First-principles data

Compound  Symmetry  System  Functional  Remark  Result
YInSn2  I4/mmm  -  DFT-r2SCAN  -  cell volume per atom 25.4 Å^3/atom
ZnVO3F  P21/m  electrons  r2SCAN + SOC  The electrons are so heavy that they may hop rather than move in bands, which the calculation assumes  maximum PF/τ at 300 K 9.1 ×10¹⁰ W/(m K² s); maximum PF/τ at 600 K 20 ×10¹⁰ W/(m K² s); maximum PF/τ at 900 K 22 ×10¹⁰ W/(m K² s)